Calculated properties

β-tin selenide, conduction electrons by r²SCAN+SOC (remark: The undoped crystal's own electrons and holes change the coefficient by 10 μV/K or more up to 10¹⁹ per cm³ at 600 K and up to 10¹⁹ at 900 K, and the second set's often at heavier doping and lower temperature too. Those values, of which some even have their sign reversed, hang on the gap, and on giving electrons and holes the same relaxation time. r2SCAN usually makes a gap too narrow. HSE06 gives these bands a gap of 0.45 eV) → Seebeck coefficient at 900 K (doping 1e+18 per cm³) 10 μV/K, Seebeck coefficient at 900 K (doping 1e+19 per cm³) -171 μV/K, Seebeck coefficient at 900 K (doping 1e+20 per cm³) -169 μV/K
ZrPtZn<sub>2</sub> (Cmcm) by DFT-r2SCAN → colour CIELAB (L*) 79, colour CIELAB (a*) -3, colour CIELAB (b*) 2, colour CIELAB (C*) 4
MgRu2Al2 (P4/mbm) by DFT-r2SCAN → unscreened plasma energy of free electrons 2.57 eV, least unscreened plasma energy over polarisations 2.20 eV, lowest plasmon 19.03 eV, plasmonic quality −ε1/ε2 at 633 nm 0.05, sunlight absorbed by an opaque piece 48 %, daylight through a 10 nm film 36 %
InIBr<sub>4</sub> (C2/c) by r²SCAN+rVV10 → hole density of states mass 6.5 m_e, effective density of valence states at 300 K 4.1e+20 per cm³, distance to the next valence band 0.00 eV
Ti<sub>3</sub>NiN (Cmcm) by DFT-PBEsol → lowest optical phonon at the zone centre (negative if imaginary) 143.0 cm⁻¹
Tl<sub>2</sub>SrMgCl<sub>6</sub> (R-3) by r²SCAN+rVV10 → energy above hull 42 meV/atom, cohesive energy 3.64 eV/atom, density 4.34 g/cm³, formation energy with spin-orbit coupling -1.971 eV/atom
Y<sub>5</sub>GeBi<sub>4</sub> (I4/m) by r²SCAN+rVV10 → elastic constant (C16) 20.3 GPa
BaAg<sub>2</sub>GeS<sub>2</sub>Te<sub>2</sub> (C2) by DFT-HSE06 → calculated band gap 1.26 eV
NiSbSe (Pmn21) by DFT-r2SCAN → resistivity times mean free path along worst axis 19.3 ×10⁻¹⁶ Ω m², spin polarisation of current 5 %
InV(BF<sub>4</sub>)F<sub>2</sub> (P1) by r²SCAN+U+rVV10 → quadrupole coupling size (V) 4.81 MHz, highest NQR line (V) 1.02 MHz, field gradient Vzz (B) 0.192 ×10²¹ V/m², field gradient's asymmetry (B) 0.42, quadrupole coupling size (B) 0.188 MHz, highest NQR line (B) 0.097 MHz
scheelite-type barium tungstate (I4<sub>1</sub>/a), (101) face, Ba-terminated, with O beneath, from the bulk band edges by DFT-r2SCAN → surface electron affinity 0.65 eV
petedunnite (CaZnSi<sub>2</sub>O<sub>6</sub>) (C2/c), temp. 300 K by DFT-r2SCAN → median speed (heat carriers along the best direction) 2.8 km/s, median lifetime (heat carriers along the best direction) 2.2 ps